Calculations on Be2TeSe (P-4m2) with r2SCAN yield a strongest IR peak position of 481 cm^-1, an absolute infrared intensity of the most intense band of 815 km/mol, a total IR intensity of 1730 km/mol and a highest polar longitudinal optical phonon frequency of 530 cm^-1.
With r2SCAN+rVV10 and r2SCAN, we obtain for Zn₃Al₂Te₆ (R3) a strongest IR peak position of 296 cm^-1, an absolute infrared intensity of the most intense band of 882 km/mol, a total IR intensity of 2268 km/mol and a highest polar longitudinal optical phonon frequency of 324 cm^-1.
With r2SCAN, we obtain for Li3B7O12 (P-1) a strongest IR peak position of 908 cm^-1, an absolute infrared intensity of the most intense band of 1903 km/mol, a total IR intensity of 18553 km/mol and a highest polar longitudinal optical phonon frequency of 1538 cm^-1.
With r2SCAN, we obtain for LaAlMoO₆ (P312) a strongest IR peak position of 485 cm^-1, an absolute infrared intensity of the most intense band of 2952 km/mol, a total IR intensity of 11225 km/mol and a highest polar longitudinal optical phonon frequency of 786 cm^-1.